Formula; Symmetry; Method; Unit cell volume (Z = 2) [Å³]; Volume per atom [Å³]
monoclinic SrGa2Br8; C2/m; r2SCAN+rVV10; 740.7; 33.67